crystal & space group & functional & result \\
\hline
PdCu₄In₃ & P3m1 & PET-OMat-S (machine-learned potential) & cell volume (8 atoms) 138.5 Å³; volume per atom 17.31 Å³ \\
Mo3WSi8 & Immm & PET-MAD-S 1.6 (machine-learned potential) & conventional cell volume 319.0 Å³; number of atoms in the cell 24; volume per atom 13.29 Å³ \\
Ca₄BiSe₂I & I4/mmm & PET-OMat-S (machine-learned potential) & unit cell volume 491.9 Å³; number of formula units Z 2 \\
K2NaAlF6 & Fm-3m & DFT-LDA & conventional cell volume (Z = 4) 493.2 Å³; volume per atom 12.33 Å³ \\
LaTeSe2O & P4/nmm & DFT (r2SCAN) & conventional cell volume 239.8 Å³; number of atoms in the cell 10; volume per atom 23.98 Å³ \\
Mg2BrCl3 & Cm & PBE+D3(BJ) & cell volume (12 atoms) 279.0 Å³ \\
matlockite-type CaHBr & - & DFT-LDA & cell volume 105.7 Å³; number of atoms in the cell 6 \\
Hf₃PbC₂ & P6₃/mmc & DFT (r2SCAN) & unit cell volume (12 atoms) 192.8 Å³ \\
NaLaVO₄ & P4/nmm & r2SCAN+U & volume of the conventional unit cell (14 atoms) 179.3 Å³; volume per atom 12.81 Å³ \\
VCoCuAl & P4mm & DFT (PBE) & cell volume V 49.80 Å³; number of formula units Z 1 \\
ordered ZrS₁.₅Te₀.₅ & Pm & r2SCAN+D3(BJ) & volume of the unit cell (6 atoms) 152.0 Å³ \\
ordered Sn₀.₃₇₅Ge₀.₆₂₅ & Cm & DFT (r2SCAN) & cell volume V 436.4 Å³; number of atoms in the cell 16 \\
CsCdAuS₂ & Cmme & BEEF-vdW & unit cell volume 617.4 Å³; number of formula units Z 4; volume per atom 30.87 Å³ \\
Hf₂WRuN₄ & Pmmm & DFT (PBE) & unit cell volume (8 atoms) 87.44 Å³ \\
NiTi & Pnma & DFT (r2SCAN) & conventional cell volume 106.9 Å³; number of formula units Z 4; volume per atom 13.36 Å³ \\
KTl2O2F3 & Cmcm & DFT (PBE) & volume of the unit cell (Z = 4) 579.8 Å³ \\
BaSrSH₂ & C2/m & r2SCAN-L & unit cell volume 462.3 Å³; number of atoms in the cell 20 \\
GeIn₂S₄ & C2/m & DFT (r2SCAN) & cell volume 312.7 Å³; number of formula units Z 2 \\
NaBaYWO6 & F-43m & DFT (PBEsol) & cell volume 566.5 Å³; number of atoms in the cell 40; volume per atom 14.16 Å³ \\
IrPTe & P2₁3 & PET-MAD-S 1.6 (machine-learned potential) & cell volume V 223.4 Å³; number of atoms in the cell 12 \\
VO2 & I4/m & DFT (r2SCAN) & unit cell volume (24 atoms) 287.5 Å³ \\
Rh₆CuNiAl₄ & I4/mmm & DFT (r2SCAN) & volume of the unit cell 312.4 Å³; number of formula units Z 2 \\
Sc₄Sb₃Se & Cmmm & PET-OMAD-S (machine-learned potential) & unit cell volume (16 atoms) 372.1 Å³ \\
ThSi₂ & P6/mmm & DFT (r2SCAN) & unit cell volume 61.26 Å³; number of atoms in the cell 3 \\